Ag3NbS4 (P-43m)
functional: r²SCAN and r²SCAN+rVV10
largest electro-optic tensor element r$_{ij}$: 0.46 pm/V
largest EO figure of merit n³r: 4.89 pm/V
largest n³r divided by the dielectric constant along the field: 0.94 pm/V
refr. index: 2.197

W2SeS3 (Pm)
functional: r²SCAN and r²SCAN+rVV10
largest electro-optic tensor element r$_{ij}$: 0.83 pm/V
largest EO figure of merit n³r: 27.5 pm/V
largest n³r divided by the dielectric constant along the field: 2.06 pm/V

rhombohedral Na$_3$VO$_3$S (No. 161)
functional: r²SCAN
largest electro-optic tensor element r$_{ij}$: 2.20 pm/V
largest EO figure of merit n³r: 11.5 pm/V
largest n³r divided by the dielectric constant along the field: 1.72 pm/V

orthorhombic SrYAl$_3$O$_7$ (No. 35)
functional: r²SCAN
largest electro-optic tensor element r$_{ij}$: 0.69 pm/V
largest EO figure of merit n³r: 3.64 pm/V
largest n³r divided by the dielectric constant along the field: 0.46 pm/V

rhombohedral Cu$_3$VSeS$_3$ (No. 160)
functional: r²SCAN
largest electro-optic tensor element r$_{ij}$: 0.51 pm/V
largest EO figure of merit n³r: 9.66 pm/V
largest n³r divided by the dielectric constant along the field: 1.30 pm/V

tetragonal MgZn$_3$Se$_4$ (No. 121)
functional: r²SCAN
largest electro-optic tensor element r$_{ij}$: 2.29 pm/V
largest EO figure of merit n³r: 31.7 pm/V
largest n³r divided by the dielectric constant along the field: 3.64 pm/V

Ag2AlBO4 (I-4)
functional: r²SCAN
largest electro-optic tensor element r$_{ij}$: 3.17 pm/V
largest EO figure of merit n³r: 27.2 pm/V
largest n³r divided by the dielectric constant along the field: 2.52 pm/V

trigonal LaPdSbO$_6$ (No. 149)
functional: r²SCAN
largest electro-optic tensor element r$_{ij}$: 1.86 pm/V
largest EO figure of merit n³r: 22.3 pm/V
largest n³r divided by the dielectric constant along the field: 1.46 pm/V

orthorhombic BiGaO$_3$ (No. 26)
functional: r²SCAN
largest electro-optic tensor element r$_{ij}$: 13.6 pm/V
largest EO figure of merit n³r: 162 pm/V
largest n³r divided by the dielectric constant along the field: 5.17 pm/V

Na2ZnSiO4 (Pc)
functional: r²SCAN
largest electro-optic tensor element r$_{ij}$: 0.95 pm/V
largest EO figure of merit n³r: 4.06 pm/V
largest n³r divided by the dielectric constant along the field: 0.68 pm/V

monoclinic ZnBeS$_2$ (No. 8)
functional: r²SCAN
largest electro-optic tensor element r$_{ij}$: 1.01 pm/V
largest EO figure of merit n³r: 12.3 pm/V
largest n³r divided by the dielectric constant along the field: 1.54 pm/V

orthorhombic Li$_3$TaO$_4$ (No. 31)
functional: r²SCAN
largest electro-optic tensor element r$_{ij}$: 1.26 pm/V
largest EO figure of merit n³r: 6.84 pm/V
largest n³r divided by the dielectric constant along the field: 0.99 pm/V

monoclinic GaAlS$_3$ (No. 9)
functional: r²SCAN
largest electro-optic tensor element r$_{ij}$: 1.62 pm/V
largest EO figure of merit n³r: 17.9 pm/V
largest n³r divided by the dielectric constant along the field: 2.26 pm/V

La3BiO4Se3 (Amm2)
functional: r²SCAN
largest electro-optic tensor element r$_{ij}$: 25.8 pm/V
largest EO figure of merit n³r: 401 pm/V
largest n³r divided by the dielectric constant along the field: 23.1 pm/V

stannite Cu$_2$ZnSiS$_4$ (No. 121)
functional: r²SCAN
largest electro-optic tensor element r$_{ij}$: 0.85 pm/V
largest EO figure of merit n³r: 15.1 pm/V
largest n³r divided by the dielectric constant along the field: 1.62 pm/V

monoclinic Pb$_5$Zr$_4$TiO$_{15}$ (No. 8)
functional: r²SCAN
largest electro-optic tensor element r$_{ij}$: 11.8 pm/V
largest EO figure of merit n³r: 148 pm/V
largest n³r divided by the dielectric constant along the field: 5.78 pm/V